At the r2SCAN+SOC level, Y₉ZrIn₆ in P1̄ (closely spaced dopants) (remark: doubtful: it includes the strain energy of another functional's geometry) shows a pair interaction energy (negative = attractive) of -0.407 eV.